Computed values

With r2SCAN, we obtain for Rb2SiF6 (space group Fm-3m) a specific isochoric heat capacity c_v at T = 298 K of 0.572 J/g·K. Calculations on the gadolinium scandium bromide GdScBr6 (space group C2, no. 5) with r2SCAN+rVV10 yield a specific isochoric heat capacity c_v at T = 298 K of 0.282 J/g·K.